Hg2Zn3SSe4 in R3m, +2.4% biaxial strain in the (11-20) plane | PET-OMAD-S (machine-learned potential) | strain energy 8.650 meV per atom | average in-plane normal stress (+ tensile, − compressive) 2.365 GPa
In₂O₆SnZn in R3, uniaxial [0001] strain of +1.2% | r2SCAN | strain energy 0.935 meV per atom | uniaxial stress (tension positive) 2.073 GPa
PbSn in R-3m, -1% uniaxial strain along [1-100] | PET-OMat-S (machine-learned potential) | strain energy 0.346 meV per atom | uniaxial stress (tension positive) -0.295 GPa
O'3-NaNiO₂ in C2/m, -0.75% (001) biaxial strain | MACE-MPA-0 (machine-learned potential) | strain energy 1.185 meV per atom | average in-plane normal stress (+ tensile, − compressive) -2.505 GPa